Simulation summary

* In4MnAgS8 in R3m, rhombohedral, at 600 kelvin: r²SCAN phonon frequency at which cumulative κ_lat reaches 50% of the total 28 cm-1, phonon frequency at which cumulative κ_lat reaches 90% of the total 102 cm-1
* Cu11O5 in P-1, triclinic: r²SCAN ρ_calc 7.08 g/cm3, cohesive energy 3.94 eV per atom, DOS at the Fermi level 0.192 per eV per atom
* C11H14AuCl4NOS in P-1, triclinic: r2SCAN+rVV10 mean atoms-in-molecules (AIM) charge on Cl -0.42 e
* HfTe2 in R-3m, rhombohedral: r2SCAN+rVV10 (remark: metallic, and in good metals electrons carry most of the heat) Pugh's ratio B/G 1.77, longitudinal wave velocity 2.44 km/s, transverse sound velocity 1.38 km/s, Debye sound velocity vD 1.54 km/s, Debye temperature 145 K, minimum lattice thermal conductivity 0.29 W/(m K)
* Ga2Sc4S in C2/m, monoclinic: r²SCAN Vzz(Ga) -2.29 ×10²¹ V/m², quadrupole asymmetry parameter for gallium 0.73, magnitude of CQ(Ga) 9.46 MHz, frequency of the uppermost Ga NQR line 5.14 MHz, Vzz(S) -1.26 ×10²¹ V/m², quadrupole asymmetry parameter for sulfur 0.78
* C22H32N4O4 in P-1, triclinic: r2SCAN+SOC hole-band spin splitting 0.00 meV, linear-in-k valence-band spin-splitting parameter 0.00 eV Å, energy separation of the spin-split conduction bands 0.00 meV, conduction band spin splitting parameter αc 0.00 eV Å
* BaZnOSe in P3m1, on the lattice of BaZnOTe: HISS+SOC calculated min. direct gap 2.765 eV
* Cs2SiF6 in Fm-3m, cubic: r²SCAN electron effective mass 0.52 mₑ
* La8Si5As in I-4, tetragonal: r²SCAN elastic stiffness C16 -0.4 GPa
* Ca2AsPS6 in R3, rhombohedral, biaxial ε∥ = -0.5%, (0001) plane: r2SCAN+D3(BJ) volume 24.0 Å^3/atom
* AuPd2NiSn2 in P3m1: PET-OMat-S (machine-learned potential) (remark: without LO-TO splitting) highest-frequency Γ mode without LO–TO splitting 189 cm-1
* ZnMg3Se4 in P-43m, cubic: GW (G0W0@r2SCAN) calculated direct band gap 4.04 eV, quasiparticle weight at the valence band maximum 0.79, Z factor at the conduction band edge 0.82, calculated electronic band gap Eg with SOC included 3.92 eV, calculated direct band gap with SOC 3.92 eV
* PtSm2BaO5 in P4/mbm, tetragonal, antisite Pt on the Ba sublattice (Pt(Ba)): r2SCAN with HSE06 band edges PL FWHM (300 K, hole capture, initial charge -2) 0.40 eV
* KTlCaCl6 in P-31c: r2SCAN+rVV10 Vzz(Ca) 0.54 ×10²¹ V/m², quadrupole asymmetry parameter for calcium 0.00, magnitude of CQ(Ca) 0.535 MHz, frequency of the uppermost Ca NQR line 0.115 MHz, Vzz(Cl) 12.3 ×10²¹ V/m², quadrupole asymmetry parameter for chlorine 0.38
* ZrHf7O16 in P-1, triclinic, at 300 kelvin: r²SCAN lattice thermal conductivity along the a axis within a single 100 nm grain 6.3 W/(m K), κL along b in a single 100 nm grain 6.3 W/(m K), lattice contribution to the thermal conductivity along c within one grain of size 100 nm 6.1 W/(m K)
* Ga4Al2As3Bi3 in P3m1, trigonal: SG4 E_form -0.01 eV per atom